First-principles data

Formula & Space group & Theory & Remark & Heat of formation [eV/atom] \\
\hline
AuNNiO$_{5}$ & P2$_{1}$/c & r2SCAN+rVV10 & - & -0.39 \\
Sr2CuGa3Al4 & P-4m2 & DFT (r2SCAN) & - & -0.38 \\
NbPt$_{2}$Ti & Cmmm & DFT (r2SCAN) & - & -0.83 \\
spinel cadmium indium selenide & - & r2SCAN+rVV10 & - & -0.71 \\
FeNi4Zn3 & P4/mmm & DFT (r2SCAN) & - & -0.20 \\
Au$_{2}$Ca$_{6}$In & Immm & DFT (r2SCAN) & - & -0.57 \\
NiRhTi$_{6}$ & I4/mmm & DFT (r2SCAN) & - & -0.31 \\
Cd$_{2}$S$_{3}$Se$_{2}$Zn$_{3}$ & Imm2 & MACE-MPA-0+D3(BJ) (machine-learned potential) & - & -0.71 \\
C2H6ClN5 & P212121 & r2SCAN+rVV10 & - & -0.06 \\
CaPd2Ga2 & P4/nmm & DFT (r2SCAN) & - & -0.76 \\
Na6AsBi & P-6m2 & optPBE-vdW & doubtful: it includes the strain energy of another functional's geometry & -0.43 \\
ScCo2Ge2 & I4/mmm & DFT (r2SCAN) & - & -0.45 \\